Computed values

Task: estimate the PBEsol+DMFT result for intermetallic NiPt₄Ag₃ (P3m1, trigonal).
Answer: electronic specific heat coefficient 36.592 mJ/(mol K²)

Q: What does r2SCAN give for Y₃ReO₇ (yttrium rhenium oxide) (C222₁, orthorhombic)?
A: The heat capacity at 50 K and constant volume is 32 J/(mol K), the heat capacity at 100 K and constant volume is 91 J/(mol K), the heat capacity at 200 K and constant volume is 174 J/(mol K), the heat capacity at 298 K and constant volume is 216 J/(mol K), the heat capacity at 600 K and constant volume is 256 J/(mol K) and the heat capacity at 1000 K and constant volume is 267 J/(mol K).

Q: What does r2SCAN give for Yb₄Os₆O₁₉ (ytterbium osmium oxide) (I23, cubic)?
A: The energy above the ground-state hull is 27 meV atom⁻¹, the cohesive energy of the solid is 5.72 eV per atom, the total density of states (TDOS) at EF is 0.83 per eV per atom, the bare Sommerfeld coefficient is 56.8 mJ/(mol K²), the volumetric mass density is 10.02 g cm⁻³ and the energy of formation including the spin-orbit interaction is -1.915 eV per atom.

Q: What does r2SCAN give for hexagonal ScRuSi?
A: The lattice vibrational entropy at 50 K is 3.0 J/(mol K), the lattice vibrational entropy at 100 K is 16.2 J/(mol K), the lattice vibrational entropy at 200 K is 47.4 J/(mol K), the lattice vibrational entropy at 298 K is 72.0 J/(mol K), the lattice vibrational entropy at 600 K is 120.6 J/(mol K) and the lattice vibrational entropy at 1000 K is 158.1 J/(mol K).

Q: What does r2SCAN+rVV10 give for CaLaNi2 (R3m)?
A: The energy above the ground-state hull is 53 meV atom⁻¹, the cohesive energy of the solid is 4.22 eV per atom, the total density of states (TDOS) at EF is 0.70 per eV per atom, the bare Sommerfeld coefficient is 6.56 mJ/(mol K²) and the volumetric mass density is 4.83 g cm⁻³.

Task: estimate the r2SCAN result for V₃CrGa₂N₂ (vanadium chromium gallium nitride) (P3m1, trigonal).
Answer: energy above the ground-state hull 47 meV atom⁻¹, cohesive energy of the solid 4.85 eV per atom, total density of states (TDOS) at EF 0.52 per eV per atom, bare Sommerfeld coefficient 9.84 mJ/(mol K²) and volumetric mass density 6.62 g cm⁻³

Q: What does r2SCAN give for intermetallic CsAuTl (P2₁/c, monoclinic)?
A: The energy above the ground-state hull is 42 meV atom⁻¹, the cohesive energy of the solid is 2.31 eV per atom, the total density of states (TDOS) at EF is 0.49 per eV per atom, the bare Sommerfeld coefficient is 3.48 mJ/(mol K²), the volumetric mass density is 7.86 g cm⁻³ and the energy of formation including the spin-orbit interaction is -0.236 eV per atom.

Q: What does r2SCAN give for intermetallic YCu₃Al₂ (Cmmm, orthorhombic)?
A: The energy above the ground-state hull is 0.0 meV atom⁻¹, the cohesive energy of the solid is 4.28 eV per atom, the total density of states (TDOS) at EF is 0.38 per eV per atom, the bare Sommerfeld coefficient is 5.28 mJ/(mol K²) and the volumetric mass density is 5.89 g cm⁻³.

Q: What does r2SCAN+U+rVV10 give for chromium tetrafluoride (CrF4) (C2/c, monoclinic)?
A: The lattice vibrational entropy at 50 K is 7.0 J/(mol K), the lattice vibrational entropy at 100 K is 27.0 J/(mol K), the lattice vibrational entropy at 200 K is 69.0 J/(mol K), the lattice vibrational entropy at 298 K is 104.5 J/(mol K), the lattice vibrational entropy at 600 K is 179.5 J/(mol K) and the lattice vibrational entropy at 1000 K is 240.5 J/(mol K).

Q: What does r2SCAN give for intermetallic MgWRh₆ (P4/mmm, tetragonal)?
A: The energy above the ground-state hull is 0.0 meV atom⁻¹, the cohesive energy of the solid is 5.59 eV per atom, the total density of states (TDOS) at EF is 0.81 per eV per atom, the bare Sommerfeld coefficient is 15.36 mJ/(mol K²), the volumetric mass density is 12.14 g cm⁻³ and the energy of formation including the spin-orbit interaction is -0.290 eV per atom.

Q: What does r2SCAN give for Ca₂RhIrSi₂ (calcium rhodium iridium silicide) (Ibam, orthorhombic)?
A: The energy above the ground-state hull is 25 meV atom⁻¹, the cohesive energy of the solid is 5.23 eV per atom, the total density of states (TDOS) at EF is 0.44 per eV per atom, the bare Sommerfeld coefficient is 6.18 mJ/(mol K²), the volumetric mass density is 6.10 g cm⁻³ and the energy of formation including the spin-orbit interaction is -0.879 eV per atom.

Task: estimate the r2SCAN result for intermetallic DyAuIn (P-62m, hexagonal) (remark: 4f levels left out).
Answer: energy above the ground-state hull 0.0 meV atom⁻¹, total density of states (TDOS) at EF 0.33 per eV per atom, bare Sommerfeld coefficient 2.37 mJ/(mol K²), volumetric mass density 11.63 g cm⁻³ and energy of formation including the spin-orbit interaction -0.882 eV per atom

Q: What does PBEsol+DMFT give for intermetallic Fe₃CoAl₄ (P4/mmm, tetragonal)?
A: The electronic specific heat coefficient is 35.928 mJ/(mol K²).

Task: estimate the r2SCAN, harmonic, at constant volume result for Zr₅NiSb₃ (zirconium nickel antimonide) (P6₃/mcm, hexagonal).
Answer: harmonic phonon specific heat Cph at 298 K using the r2SCAN functional 214.2 J/(mol K)

Task: estimate the PBEsol+DMFT result for Ti2NiAl3 (R-3m).
Answer: electronic specific heat coefficient 18.012 mJ/(mol K²)

Task: estimate the r2SCAN result for Sc₂W₂C₃ (scandium tungsten carbide) (C2/m, monoclinic).
Answer: energy above the ground-state hull 0.0 meV atom⁻¹, cohesive energy of the solid 7.20 eV per atom, total density of states (TDOS) at EF 0.28 per eV per atom, bare Sommerfeld coefficient 4.55 mJ/(mol K²), volumetric mass density 9.05 g cm⁻³ and energy of formation including the spin-orbit interaction -0.497 eV per atom